Computed values

DFT-r2SCAN gives Ga2Al3 (space group P-3m1) a conventional cell volume of 82.95 Å³ and a number of atoms in the cell of 5.

MACE-MPA-0 (machine-learned potential) predicts that α-quartz-type gallium(III) arsenate (space group P3121) has a conventional cell volume (Z = 3) of 272.6 Å³.